First-principles data

formula; symmetry; functional; remark; result
LuScS2; P4/mmm; optB88-vdW; -; "unit cell volume 74.78 Å³; number of formula units Z 1; volume per atom 18.69 Å³"
BaSr2V2O8; R-3m; DFT (r2SCAN); -; "cell volume V (hexagonal axes) 566.7 Å³; number of formula units Z 3"
Ti2FeIrCo2Al2; P-4m2; DFT-PBEsol; -; unit cell volume (Z = 1) 99.84 Å³
VNi5; C2/m; DFT-PBEsol; -; unit cell volume (Z = 2) 127.3 Å³
LiAs3O8; C2/m; r2SCAN+rVV10; -; unit cell volume (Z = 2) 218.2 Å³
Hg2Zn3S2Te3; Imm2; hybrid DFT (HSE06); -; "unit cell volume (20 atoms) 549.5 Å³; volume per atom 27.47 Å³"
PbZnS2; P3m1; DFT-PBE; -; "cell volume V (Z = 1) 107.6 Å³; volume per atom 26.90 Å³"
AuLi2; I4_1/amd; MS-PBEl; -; "volume of the conventional unit cell 366.9 Å³; number of atoms in the cell 24"
ordered Ge0.25Si0.75O2; C2/m; DFT-PBEsol; -; "cell volume V (24 atoms) 199.7 Å³; volume per atom 8.322 Å³"
PtAg5; Cmmm; DFT-PBEsol; -; "unit-cell volume 195.4 Å³; number of formula units Z 2"
MgNiO2; C2/m; DFT (r2SCAN); not the ground state; "volume of the conventional unit cell 73.08 Å³; number of atoms in the cell 8"
ordered PbSe0.375Te0.5S0.125; Pm; DFT (r2SCAN); -; "unit cell volume 514.8 Å³; number of atoms in the cell 16"
BaGaAlSe4; P4/nbm; optPBE-vdW; -; "unit cell volume (Z = 2) 418.4 Å³; volume per atom 29.89 Å³"
TiCo; Pm-3m; RPBE; -; "unit cell volume (2 atoms) 27.32 Å³; volume per atom 13.66 Å³"
Y2Cl2I3Br; P1; rVV10; -; "unit cell volume 304.8 Å³; number of atoms in the cell 8"
AgMg2AlSe4; I-42m; DFT (r2SCAN); -; "unit cell volume (16 atoms) 406.1 Å³; volume per atom 25.38 Å³"